Compound	Symmetry	Theory	Remark	Result
Cd3SSe2	P-3m1	DFT (r2SCAN)	-	unit cell volume (Z = 1) 132.7 Å³
zinc-blende AlAs	F-43m	AM05	-	cell volume V (Z = 4) 186.4 Å³
Sn2Ge3C	Imm2	hybrid DFT (HSE06)	-	unit-cell volume 263.7 Å³; number of atoms in the cell 12
BaLaPt2As2	#164	DFT (r2SCAN)	-	conventional cell volume 146.1 Å³; number of formula units Z 1
BaCu2O3	#65	DFT-PBEsol	-	unit cell volume 176.7 Å³; number of formula units Z 2
KAcCl4	#123	DFT (r2SCAN)	-	volume of the unit cell (6 atoms) 183.6 Å³; volume per atom 30.60 Å³
K2Ca2BiAs	#99	DFT (r2SCAN)	-	volume of the conventional unit cell 222.5 Å³; number of atoms in the cell 6; volume per atom 37.09 Å³
LiVO3 (lithium metavanadate)	#8	DFT (r2SCAN)	-	unit-cell volume 152.0 Å³; number of formula units Z 2
ZrPd2P2	#164	MS-B86bl	-	unit cell volume (Z = 1) 82.21 Å³
Ti2RhPt	#123	DFT (r2SCAN)	-	cell volume 60.24 Å³; number of atoms in the cell 4
MoReSe4	P-6m2	DFT (LDA)	doubtful	cell volume V (6 atoms) 114.0 Å³
GeSb2Se5	Pbam	r2SCAN+rVV10	-	volume of the conventional unit cell 397.6 Å³; number of formula units Z 2
Ba2ScPd4Sn3	#115	DFT (r2SCAN)	-	volume of the unit cell 243.6 Å³; number of formula units Z 1
zinc-blende Si0.5Ge0.5	#216	DFT (LDA)	-	unit cell volume 167.5 Å³; number of atoms in the cell 8
Ba2MnSi2O7Cl	#100	r2SCAN+U	-	unit-cell volume (Z = 2) 393.9 Å³
Cd2Zn2SeTe3	P3m1	Stillinger-Weber (force field)	-	volume of the conventional unit cell 235.5 Å³; number of atoms in the cell 8
YAu2Ga2	P4/nmm	DFT-PBEsol	-	volume of the conventional unit cell 192.0 Å³; number of formula units Z 2; volume per atom 19.20 Å³
La4Co2Sn5	#38	DFT (r2SCAN)	-	volume of the unit cell (Z = 2) 629.9 Å³; volume per atom 28.63 Å³
C4H14Br4N2Pb	#2	r2SCAN+rVV10	-	volume of the unit cell 646.5 Å³; number of formula units Z 2
EuGe2-type barium disilicide	-	WC	-	unit cell volume (3 atoms) 74.00 Å³
AuAl	#11	OFR2	-	volume of the unit cell 135.1 Å³; number of atoms in the cell 8; volume per atom 16.88 Å³
AcI3 (actinium iodide)	#194	r2SCAN+rVV10	-	volume of the conventional unit cell (8 atoms) 423.9 Å³
HfNb5C4	#12	DFT (r2SCAN)	-	cell volume V (20 atoms) 267.3 Å³
MoAs (molybdenum monoarsenide)	#187	DFT (r2SCAN)	-	volume of the unit cell 32.28 Å³; number of formula units Z 1
TaW2MoSe8	#25	GFN1-xTB (tight binding)	-	conventional cell volume (12 atoms) 225.3 Å³
TiZrB4	P6/mmm	LAK	-	cell volume V 57.35 Å³; number of formula units Z 1; volume per atom 9.558 Å³
Fe7Pd9	#139	SevenNet-0 (machine-learned potential)	not the ground state; doubtful: it relaxed to a cell whose proportions differ from the given one's by over 8%	unit-cell volume 450.2 Å³; number of atoms in the cell 32; volume per atom 14.07 Å³
Ruddlesden–Popper bilayer strontium ruthenate	#139	DFT-PBEsol	-	volume of the conventional unit cell 309.1 Å³; number of formula units Z 2
Sm3CBi	#63	DFT (r2SCAN)	-	cell volume 520.0 Å³; number of atoms in the cell 20; volume per atom 26.00 Å³
Ta7Nb2Te	P21/c	DFT (r2SCAN)	-	conventional cell volume (40 atoms) 814.4 Å³
Pt12PdAu2	#12	EAM (force field)	-	cell volume (30 atoms) 458.9 Å³; volume per atom 15.30 Å³
BaSr2Cu6Al3	#12	r2SCAN+D3(BJ)-ATM	-	unit-cell volume 513.3 Å³; number of atoms in the cell 24